{"compound": "BaCrF4", "space_group": "I4/mcm", "system": "(101) face, top layer F, then Cr, from the bulk band edges", "method": "HSE06", "E_vac − E_CBM [eV]": 1.8}
{"compound": "O4PdSb", "space_group": "I41md", "method": "r²SCAN", "per-atom electron population of the occupied Pd(4d) states": 8.1, "mean energy of the filled palladium 4d states measured from the Fermi level [eV]": -3.91, "per-atom electron population of the occupied Sb(5s) states": 0.7, "mean energy of the filled antimony 5s states measured from the Fermi level [eV]": -10.04, "per-atom electron population of the occupied Sb(5p) states": 1.1, "mean energy of the filled antimony 5p states measured from the Fermi level [eV]": -6.79}
{"compound": "LiGa2Al3O8", "space_group": "P4332", "system": "(100) surface", "method": "r²SCAN", "surface ionisation energy [eV]": 6.0}
{"compound": "AuSr2Zn", "space_group": "P21/m", "method": "r²SCAN", "remark": "metallic, and in good metals electrons carry most of the heat", "K/μ": 2.49, "vl [km s⁻¹]": 2.92, "shear sound velocity [km s⁻¹]": 1.49, "average sound velocity [km s⁻¹]": 1.67, "θ_Debye [K]": 159, "κ_min [W/mK]": 0.34}
{"compound": "F4LiY", "space_group": "I41/a", "method": "r²SCAN", "E_hull [meV atom⁻¹]": 0.0, "E_coh per atom [eV atom⁻¹]": 5.59, "mass density [g/cm³]": 4.00, "experiment": "density 3.98 g/cm³ (scheelite)"}
{"compound": "baddeleyite-type O2Ti", "space_group": "P21/c", "method": "r²SCAN", "electron mass 5° off the a-axis [m₀]": 2.5, "effective electron mass in the b direction [m₀]": 3.4, "me* (5° from c*) [m₀]": 9.9, "experiment": "O2Ti (anatase, I41/amd): electron mass 1 m_e (single crystal)"}
{"compound": "As3Be2PSi2", "space_group": "C2", "method": "G0W0@r2SCAN (with r2SCAN's spin-orbit coupling added)", "minimum vertical band gap from one-shot GW with spin-orbit coupling [eV]": 1.89, "smallest vertical gap minus band gap by single-shot GW including spin-orbit effects [eV]": 0.07}
{"compound": "CaGeMn", "space_group": "P4/nmm", "method": "r²SCAN", "average linear thermal expansion coefficient at 1000 K [10⁻⁶/K]": 14.7}
{"compound": "SbOCl", "space_group": "Pnma", "method": "r2SCAN+rVV10", "hole self-trapping energy [eV]": 0.34, "position of the hole polaron level relative to the valence band edge [eV]": 1.30}
{"compound": "beta-O8P2Zn3", "space_group": "P21/c", "method": "r²SCAN", "stiffness coefficient c11 [GPa]": 124, "stiffness coefficient c12 [GPa]": 78.5, "stiffness coefficient c13 [GPa]": 54.2, "stiffness coefficient c22 [GPa]": 170, "stiffness coefficient c23 [GPa]": 87.7, "stiffness coefficient c33 [GPa]": 108}
{"compound": "Pt2S6Sn", "space_group": "C2/m", "system": "temp. 600 K", "method": "r2SCAN+rVV10", "lattice thermal conductivity κL of an individual 100 nm crystallite along the a axis [W/mK]": 0.93, "κL along b in a single 100 nm grain [W/mK]": 15, "intragranular κ_lat along the c axis (grain size 100 nm) [W/mK]": 7.6}
{"compound": "Br3H3NSc", "space_group": "P-1", "method": "r2SCAN+rVV10", "conduction-band effective mass [m₀]": 6.60}